KGeSb (space group P63mc) was studied in MS2, where its volume of the unit cell (6 atoms) equals 190.3 Å³.
Within PBEsol, V2TiTa2C5 (space group R3m) is found to have a unit cell volume (hexagonal axes, Z = 3) of 297.2 Å³.
Within r²SCAN, Rb2TaO4H (space group Cm) is found to have a unit cell volume (16 atoms) of 239.5 Å³ and a volume per atom of 14.97 Å³.
HfFe2Se4 (space group P-3m1) was studied in r2SCAN+rVV10, where its cell volume equals 161.3 Å³ and its number of formula units Z equals 1.
Within r²SCAN, TiSiO4 (space group P21/c) is found to have a unit cell volume (12 atoms) of 108.7 Å³.
Ru4GeSi3 (space group R3) was studied in optB88-vdW, where its volume of the conventional unit cell (hexagonal axes) equals 331.9 Å³, its number of atoms in the cell equals 24 and its volume per atom equals 13.83 Å³.
Within MACE-MPA-0 (machine-learned potential), Hf2ZrBa3O9 (space group P4/mmm) is found to have a volume of the unit cell of 225.8 Å³ and a number of atoms in the cell of 15.
Within r2SCAN+rVV10, VNb2FeSe10 (space group Pm) is found to have a cell volume of 303.4 Å³ and a number of formula units Z of 1.